First-principles data

We ran PBEsol on GeSb2S4 (space group I-4m2, #119) and found that its unit-cell volume (Z = 2) is 314.1 Å³.
When ordered Mg0.5Zn0.5Se (space group Cmmm, #65) is calculated with HSE06, the unit-cell volume is 414.5 Å³ and the number of atoms in the cell is 16.
When Ti2Au3 (space group C2/m, #12) is calculated with EAM (force field), the unit-cell volume is 177.8 Å³ and the number of formula units Z is 2.
When Ba2ZnGe (space group Amm2, #38) is calculated with PBEsol+D3(BJ), the unit-cell volume is 245.0 Å³, the number of atoms in the cell is 8 and the volume per atom is 30.62 Å³.
When SrCaHf2O6 (space group Pmn21, #31) is calculated with r²SCAN+rVV10, the unit-cell volume is 261.6 Å³, the number of formula units Z is 2 and the volume per atom is 13.08 Å³.
We ran r2SCAN on Rh3Cd2Sn (space group Cmmm, #65) and found that its unit-cell volume (12 atoms) is 196.0 Å³.
When chalcopyrite lithium gallium diselenide is calculated with PBEsol, the unit-cell volume (Z = 4) is 372.9 Å³ and the volume per atom is 23.31 Å³.
When Ca4IrIn (space group F-43m, #216) is calculated with PBEsol, the unit-cell volume is 2703 Å³ and the number of formula units Z is 16.
We ran PBE on LiScSn (space group P63/mmc) and found that its unit-cell volume is 121.7 Å³, its number of atoms in the cell is 6 and its volume per atom is 20.29 Å³.
When Zr3AgAu5Al3 (space group Imm2) is calculated with LDA, the unit-cell volume is 413.2 Å³, the number of formula units Z is 2 and the volume per atom is 17.22 Å³.
We ran PBEsol on monoclinic CuF2 (space group P21/c) and found that its unit-cell volume (Z = 2) is 69.24 Å³ and its volume per atom is 11.54 Å³.
When Zr4Au3In (space group P4/mmm) is calculated with r2SCAN, the unit-cell volume (Z = 1) is 160.2 Å³.
When YB6 (space group Pm-3m) is calculated with r2SCAN, the unit-cell volume (Z = 1) is 68.36 Å³.
We ran PET-MAD-S 1.6+D3(BJ) (machine-learned potential) on ordered Mg0.25Zn0.75O (space group Pm-3m, #221) and found that its unit-cell volume is 76.05 Å³ and its number of atoms in the cell is 8.
When lithium borocarbide (space group P63/mmc, #194) is calculated with r²SCAN+rVV10, the unit-cell volume is 45.30 Å³ and the number of atoms in the cell is 6.
We ran SevenNet-l3i5 (machine-learned potential) on Zr3Si5C8 (space group P3m1, #156) and found that its unit-cell volume is 206.8 Å³ and its number of atoms in the cell is 16.